First-principles data

- SrSb3 (space group C2/m): PBEsol average volume per atom 32 Å³/atom
- CoPt3Ni4 (space group Imm2): PBEsol average volume per atom 12 Å³/atom
- Sr2TeCl2 (space group P-3m1): rVV10 average volume per atom 32 Å³/atom
- Ba3CaW2O6F8 (space group P1): PET-OMat-S (machine-learned potential) average volume per atom 16 Å³/atom
- LuFeSi (space group Pnma): r2SCAN average volume per atom 16 Å³/atom
- Cs2NpS2Cl2 (space group I4/mmm): r2SCAN+rVV10 average volume per atom 34 Å³/atom
- MnRh3Al4 (space group Pmmm): r2SCAN average volume per atom 13 Å³/atom
- Ti4Fe (space group I4/m), +1.6% biaxial strain in the (001) plane: BEEF-vdW average volume per atom 16 Å³/atom